First-principles data

1. ZrCo$_{3}$ (R-3m): r2SCAN with spin–orbit coupling magnetocrystalline anisotropy constant 1.24 MJ/m³, magnetic anisotropy energy (MAE) 0.14 meV per magnetic atom, μ₀H_a 3.9 T, κ (magnetic hardness) 1.55, theoretical limit of the magnetic energy product (BH)_max 129 kJ/m³, spin magnetization 0.80 T
2. CaZrV$_{2}$O$_{7}$ (C2): r2SCAN with spin–orbit coupling magnetocrystalline anisotropy constant 0.0009 MJ/m³, magnetic anisotropy energy (MAE) 0.0004 meV per magnetic atom, spin magnetization 0.15 T
3. K$_{2}$CrSe$_{3}$ (C2/c): r2SCAN with spin–orbit coupling magnetocrystalline anisotropy constant 0.76 MJ/m³, magnetic anisotropy energy (MAE) 0.80 meV per magnetic atom, spin magnetization 0.14 T
4. Cr$_{2}$CoRu (Immm): r2SCAN with spin–orbit coupling magnetocrystalline anisotropy constant 1.21 MJ/m³, magnetic anisotropy energy (MAE) 0.13 meV per magnetic atom
5. LaV$_{2}$Ge$_{2}$ (I4/mmm): r2SCAN with spin–orbit coupling magnetocrystalline anisotropy constant 0.20 MJ/m³, magnetic anisotropy energy (MAE) 0.060 meV per magnetic atom
6. MnBrF (P2$_{1}$/m): r2SCAN with spin–orbit coupling magnetocrystalline anisotropy constant 0.25 MJ/m³, magnetic anisotropy energy (MAE) 0.097 meV per magnetic atom
7. MnCu$_{7}$ (Fm-3m): r2SCAN with spin–orbit coupling magnetocrystalline anisotropy constant -0.17 MJ/m³, magnetic anisotropy energy (MAE) -0.098 meV per magnetic atom
8. Cd2MnI6 (P-31m): r2SCAN with spin–orbit coupling magnetocrystalline anisotropy constant 0.023 MJ/m³, magnetic anisotropy energy (MAE) 0.046 meV per magnetic atom
9. Mn$_{6}$Co$_{5}$Ga (Cmmm): r2SCAN with spin–orbit coupling magnetocrystalline anisotropy constant 0.28 MJ/m³, magnetic anisotropy energy (MAE) 0.024 meV per magnetic atom, μ₀H_a 0.33 T, κ (magnetic hardness) 0.28, theoretical limit of the magnetic energy product (BH)_max 478 kJ/m³, spin magnetization 2.15 T
10. Rb$_{2}$MnTe$_{2}$ (Ibam): r2SCAN with spin–orbit coupling magnetocrystalline anisotropy constant 0.052 MJ/m³, magnetic anisotropy energy (MAE) 0.063 meV per magnetic atom
11. MnPt$_{2}$Ag (P4/mmm): r2SCAN with spin–orbit coupling magnetocrystalline anisotropy constant 0.84 MJ/m³
12. LaMnRuC$_{2}$ (I-4m2): r2SCAN with spin–orbit coupling magnetocrystalline anisotropy constant 1.64 MJ/m³, magnetic anisotropy energy (MAE) 0.71 meV per magnetic atom, μ₀H_a 10 T, κ (magnetic hardness) 3.63, theoretical limit of the magnetic energy product (BH)_max 31 kJ/m³, spin magnetization 0.40 T
13. LaCrWO$_{6}$ (P-31c): r2SCAN with spin–orbit coupling magnetocrystalline anisotropy constant 0.059 MJ/m³, magnetic anisotropy energy (MAE) 0.044 meV per magnetic atom, spin magnetization 0.29 T
14. double perovskite Ba2MnWO6 (Fm-3m): r2SCAN with spin–orbit coupling magnetocrystalline anisotropy constant -0.059 MJ/m³, magnetic anisotropy energy (MAE) -0.051 meV per magnetic atom
15. VPd$_{2}$ (Immm): r2SCAN with spin–orbit coupling magnetocrystalline anisotropy constant 0.31 MJ/m³, magnetic anisotropy energy (MAE) 0.083 meV per magnetic atom
16. Na$_{3}$In$_{3}$RhO$_{8}$ (R-3m): r2SCAN with spin–orbit coupling magnetocrystalline anisotropy constant -3.01 MJ/m³, magnetic anisotropy energy (MAE) -3.6 meV per magnetic atom, spin magnetization 0.06 T
17. GaCrNbO$_{6}$ (P4$_{2}$nm): r2SCAN with spin–orbit coupling magnetocrystalline anisotropy constant 0.085 MJ/m³, magnetic anisotropy energy (MAE) 0.050 meV per magnetic atom, spin magnetization 0.25 T
18. TlCuMnSe$_{2}$ (I-4m2): r2SCAN with spin–orbit coupling magnetocrystalline anisotropy constant 0.12 MJ/m³, magnetic anisotropy energy (MAE) 0.085 meV per magnetic atom
19. V$_{3}$CrMn$_{4}$ (P4/mmm): r2SCAN with spin–orbit coupling magnetocrystalline anisotropy constant 0.055 MJ/m³, magnetic anisotropy energy (MAE) 0.0047 meV per magnetic atom, spin magnetization 0.12 T
20. CrCo$_{2}$Pt$_{3}$ (Cmmm): r2SCAN with spin–orbit coupling magnetocrystalline anisotropy constant 1.92 MJ/m³, magnetic anisotropy energy (MAE) 0.33 meV per magnetic atom, μ₀H_a 7.3 T, κ (magnetic hardness) 2.36, theoretical limit of the magnetic energy product (BH)_max 86 kJ/m³, spin magnetization 0.66 T
21. Fe3Co2Pt3 (Immm): r2SCAN with spin–orbit coupling magnetocrystalline anisotropy constant 5.88 MJ/m³, magnetic anisotropy energy (MAE) 0.77 meV per magnetic atom, μ₀H_a 9.5 T, κ (magnetic hardness) 1.74, theoretical limit of the magnetic energy product (BH)_max 485 kJ/m³, spin magnetization 1.56 T
22. VAsTe$_{4}$ (C2/m): r2SCAN with spin–orbit coupling magnetocrystalline anisotropy constant 3.20 MJ/m³, magnetic anisotropy energy (MAE) 3.4 meV per magnetic atom, spin magnetization 0.09 T
23. V$_{12}$CrAl$_{3}$ (Pmmm): r2SCAN with spin–orbit coupling magnetocrystalline anisotropy constant 0.0098 MJ/m³, magnetic anisotropy energy (MAE) 0.0044 meV per magnetic atom, μ₀H_a 0.11 T, κ (magnetic hardness) 0.51, theoretical limit of the magnetic energy product (BH)_max 10 kJ/m³, spin magnetization 0.22 T
24. Pb$_{2}$MnF$_{11}$ (Ibam): r2SCAN with spin–orbit coupling magnetocrystalline anisotropy constant 0.60 MJ/m³, magnetic anisotropy energy (MAE) 0.76 meV per magnetic atom
25. Ni$_{6}$RuPt$_{5}$ (Immm): r2SCAN with spin–orbit coupling magnetocrystalline anisotropy constant 6.34 MJ/m³, magnetic anisotropy energy (MAE) 0.88 meV per magnetic atom, μ₀H_a 24 T, κ (magnetic hardness) 4.19, theoretical limit of the magnetic energy product (BH)_max 90 kJ/m³, spin magnetization 0.67 T
26. Ni$_{2}$RhIr$_{2}$ (P-3m1): r2SCAN with spin–orbit coupling magnetocrystalline anisotropy constant 7.18 MJ/m³, magnetic anisotropy energy (MAE) 1.4 meV per magnetic atom, μ₀H_a 66 T, κ (magnetic hardness) 10.93, theoretical limit of the magnetic energy product (BH)_max 15 kJ/m³, spin magnetization 0.27 T
27. Ni$_{2}$Pt$_{3}$Cu$_{4}$ (C2/m): r2SCAN with spin–orbit coupling magnetocrystalline anisotropy constant 2.39 MJ/m³, magnetic anisotropy energy (MAE) 0.85 meV per magnetic atom, spin magnetization 0.20 T
28. BaMnMo2O8 (R-3): r2SCAN with spin–orbit coupling magnetocrystalline anisotropy constant 0.041 MJ/m³, magnetic anisotropy energy (MAE) 0.045 meV per magnetic atom
29. CsMnAcBr6 (P-31c): r2SCAN with spin–orbit coupling magnetocrystalline anisotropy constant -0.0043 MJ/m³, magnetic anisotropy energy (MAE) -0.010 meV per magnetic atom, spin magnetization 0.16 T
30. K2CaMnCl6 (R-3): r2SCAN with spin–orbit coupling magnetocrystalline anisotropy constant -0.017 MJ/m³, magnetic anisotropy energy (MAE) -0.028 meV per magnetic atom
31. Hf$_{6}$FeCo$_{5}$ (Immm): r2SCAN with spin–orbit coupling magnetocrystalline anisotropy constant 0.058 MJ/m³, magnetic anisotropy energy (MAE) 0.012 meV per magnetic atom, spin magnetization 0.31 T
32. FeNiGe$_{4}$ (I4/mcm): r2SCAN with spin–orbit coupling magnetocrystalline anisotropy constant 0.51 MJ/m³, magnetic anisotropy energy (MAE) 0.27 meV per magnetic atom